First-principles data

When CsPrZnTe3 (Cmcm) (at 300 kelvin) is calculated with r²SCAN+rVV10, the median speed of the phonons responsible for heat conduction along the hardest heat-flow direction is 0.82 km/s and the median heat-carrier lifetime in the least thermally conductive direction is 14 ps. We ran r²SCAN+U on MgNi4O8 (R-3m) (at 300 kelvin) and found that its median speed of the phonons responsible for heat conduction along the hardest heat-flow direction is 2.4 km/s and its median heat-carrier lifetime in the least thermally conductive direction is 28 ps. When HfP2Se6 (R3) (at 300 kelvin) is calculated with r²SCAN+rVV10, the median speed of the phonons responsible for heat conduction along the hardest heat-flow direction is 1.2 km/s and the median heat-carrier lifetime in the least thermally conductive direction is 46 ps. We ran r²SCAN+rVV10 on NbP2S6 (P1) (at 600 kelvin) and found that its median speed of the phonons responsible for heat conduction along the hardest heat-flow direction is 1.6 km/s and its median heat-carrier lifetime in the least thermally conductive direction is 12 ps. When MgHgSe2 (P1) (at 300 kelvin) is calculated with r²SCAN+rVV10, the median heat-carrier speed in the most thermally conductive direction is 1.3 km/s and the median lifetime of heat-carrying phonons along the direction of highest thermal conductivity is 2.8 ps. We ran DFT-r2SCAN on YWN3 (P21/m) (at 300 kelvin) and found that its median heat-carrier speed in the most thermally conductive direction is 2.5 km/s and its median lifetime of heat-carrying phonons along the direction of highest thermal conductivity is 9.0 ps. When MnNb2S6 (C2/m) (at 600 kelvin) is calculated with r²SCAN+rVV10, the median speed of the phonons responsible for heat conduction along the hardest heat-flow direction is 1.6 km/s and the median heat-carrier lifetime in the least thermally conductive direction is 32 ps. When Ca2ZrSe4 (Pbam) (at 300 kelvin) is calculated with r²SCAN+rVV10, the median heat-carrier speed in the most thermally conductive direction is 1.8 km/s and the median lifetime of heat-carrying phonons along the direction of highest thermal conductivity is 3.6 ps.